We ran r2SCAN+SOC on TaSiSe₂ in P6₃/mmc, #194 and found that its volume of the unit cell (8 atoms) is 170.7 Å³ and its volume per atom is 21.34 Å³.

We ran PBEsol on Ge5S4Te in R-3m and found that its cell volume (hexagonal axes) is 608.0 Å³, its number of formula units Z is 3 and its volume per atom is 20.27 Å³.

We ran PBEsol on YOF in P4/nmm, #129 and found that its cell volume V (Z = 2) is 68.63 Å³ and its volume per atom is 11.44 Å³.

We ran PBEsol on Nb₃V₅Pd in Imm2, #44 and found that its cell volume V (Z = 2) is 264.5 Å³ and its volume per atom is 14.69 Å³.

We ran rSCAN on HfPdAg in I4mm, #107 and found that its conventional cell volume is 104.8 Å³ and its number of formula units Z is 2.

We ran PBE on SmOBr in P4/nmm, #129 and found that its unit cell volume (Z = 2) is 144.9 Å³ and its volume per atom is 24.15 Å³.

When Ba₂Au₃Ge in Pmm2, #25 is calculated with PET-MAD-S 1.6 (machine-learned potential), the unit cell volume is 169.2 Å³ and the number of atoms in the cell is 6.

We ran MACE-MPA-0 (machine-learned potential) on Zr₄Cu₂Au₂AlGa₃ in Cmm2, #35 and found that its volume of the conventional unit cell is 471.3 Å³, its number of formula units Z is 2 and its volume per atom is 19.64 Å³.

We ran r²SCAN on CaInSn in P6₃/mmc, #194 and found that its volume of the unit cell (Z = 2) is 161.7 Å³.

We ran PBE on TaNb₅N₆ in P6̄m2, #187 and found that its cell volume (Z = 1) is 128.7 Å³.

When Pb3Bi2Se6 in R-3m is calculated with LDA, the conventional cell volume (hexagonal axes) is 907.1 Å³ and the number of atoms in the cell is 33.

We ran r²SCAN on Li₂CrO₃ in Fddd, #70 and found that its unit cell volume is 798.7 Å³ and its number of atoms in the cell is 96.